HgO in P3221, +1.6% uniaxial strain along [0001] by r2SCAN+D3(BJ) → lowest Γ-point phonon frequency excluding acoustic modes (imaginary reported as negative) 38.10 cm-1
Ti<sub>4</sub>CN<sub>3</sub> in Amm2, #38 by PBEsol → lowest Γ-point phonon frequency excluding acoustic modes (imaginary reported as negative) 161.3 cm-1
AlB<sub>2</sub>PAs<sub>2</sub> in Imm2, #44, ε_[010] = +3.6%, uniaxial by r²SCAN → lowest Γ-point phonon frequency excluding acoustic modes (imaginary reported as negative) 158.7 cm-1, isotropic average of the lattice thermal conductivity tensor at 300 K 96.98 W/m-K, direction-averaged lattice contribution to the thermal conductivity at 300 K with every element isotopically pure 98.07 W/m-K
Ga<sub>4</sub>P<sub>2</sub>AsSb in P3m1, #156, ε_[1-100] = +2%, uniaxial by r²SCAN → lowest Γ-point phonon frequency excluding acoustic modes (imaginary reported as negative) 44.24 cm-1
Zn<sub>2</sub>SnSiAs<sub>4</sub> in I-42m, #121 by LDA → lowest Γ-point phonon frequency excluding acoustic modes (imaginary reported as negative) 64.84 cm-1
HgIn4As4Se in R3m by r²SCAN → lowest Γ-point phonon frequency excluding acoustic modes (imaginary reported as negative) 20.88 cm-1
ScTe in P6<sub>3</sub>/mmc, #194 by HSE06 → lowest Γ-point phonon frequency excluding acoustic modes (imaginary reported as negative) 75.92 cm-1
TiCu2Al in Fm-3m, +0.8% biaxial strain in the (001) plane by LDA → lowest Γ-point phonon frequency excluding acoustic modes (imaginary reported as negative) 144.5 cm-1
orthorhombic perovskite LaGaO<sub>3</sub>, biaxial ε<sub>∥</sub> = -1.5%, (001) plane by PBEsol → lowest Γ-point phonon frequency excluding acoustic modes (imaginary reported as negative) 56.26 cm-1, ε<sub>∞</sub> (isotropic average) 5.085, mean long-wavelength refractive index 2.255
FrK<sub>2</sub>F<sub>3</sub> in P-3m1, #164, ε_[0001] = +1.2%, uniaxial by r²SCAN → lowest Γ-point phonon frequency excluding acoustic modes (imaginary reported as negative) 51.75 cm-1, ε<sub>∞</sub> (isotropic average) 2.175, mean long-wavelength refractive index 1.475, signed birefringence (n<sub>ε</sub> − n<sub>ω</sub>) -0.031
GdAgAl4Ge2 in R-3m by SevenNet-l3i5 (machine-learned potential) → lowest Γ-point phonon frequency excluding acoustic modes (imaginary reported as negative) 38.56 cm-1
Ni7Ge in Fm-3m, +3.6% biaxial strain in the (001) plane by PBEsol → lowest Γ-point phonon frequency excluding acoustic modes (imaginary reported as negative) 74.95 cm-1
Cd<sub>4</sub>Hg<sub>3</sub>S<sub>6</sub>Se in R3m, #160, P = 2 GPa by Stillinger-Weber (force field) → lowest Γ-point phonon frequency excluding acoustic modes (imaginary reported as negative) 28.78 cm-1
LuScB2O6 in R-3 by PET-OMat-S (machine-learned potential) → lowest Γ-point phonon frequency excluding acoustic modes (imaginary reported as negative) 136.0 cm-1
Ca<sub>2</sub>BiI in R-3m, #166 by PET-MAD-S 1.6 (machine-learned potential) → lowest Γ-point phonon frequency excluding acoustic modes (imaginary reported as negative) 46.80 cm-1
CaFeRuGe<sub>2</sub> in I-4m2, #119 by PBEsol → lowest Γ-point phonon frequency excluding acoustic modes (imaginary reported as negative) 118.0 cm-1
SnGe<sub>6</sub>C in P3m1, #156, ε_[0001] = +2.25%, uniaxial by MACE-MPA-0 (machine-learned potential) → lowest Γ-point phonon frequency excluding acoustic modes (imaginary reported as negative) 37.96 cm-1
tetragonal strontium calcium silver nitride (SrCa2AgN) in P4/mmm, tetragonal by PBEsol → lowest Γ-point phonon frequency excluding acoustic modes (imaginary reported as negative) 51.68 cm-1
CdGeAsSb in Cc, #9, +2% (100) biaxial strain, out-of-plane dimension fixed by PBEsol → lowest Γ-point phonon frequency excluding acoustic modes (imaginary reported as negative) 39.91 cm-1
CsRb2ReO4 in I-4, +0.8% biaxial strain in the (001) plane by PBEsol → lowest Γ-point phonon frequency excluding acoustic modes (imaginary reported as negative) 52.38 cm-1, ε<sub>∞</sub> (isotropic average) 3.318, mean long-wavelength refractive index 1.822, signed birefringence (n<sub>ε</sub> − n<sub>ω</sub>) -0.042
Ca<sub>3</sub>LaFe<sub>4</sub>C<sub>4</sub> in I4mm, #107, biaxial ε<sub>∥</sub> = -1.5%, (100) plane by r²SCAN → lowest Γ-point phonon frequency excluding acoustic modes (imaginary reported as negative) 87.73 cm-1
AlGa<sub>3</sub>Se<sub>4</sub>F<sub>4</sub> in P3m1, #156, in the AlGa<sub>3</sub>S<sub>4</sub>F<sub>4</sub> lattice by HSE06+D3(BJ) → lowest Γ-point phonon frequency excluding acoustic modes (imaginary reported as negative) 55.44 cm-1
Sn3SSe2Te3 in P3m1 by rev-vdW-DF2 → lowest Γ-point phonon frequency excluding acoustic modes (imaginary reported as negative) 13.86 cm-1
Ca<sub>2</sub>Ge<sub>4</sub>AsP<sub>3</sub> in Pm, #6, +2.25% shear, axes [010] and [001] by rVV10 → lowest Γ-point phonon frequency excluding acoustic modes (imaginary reported as negative) 66.55 cm-1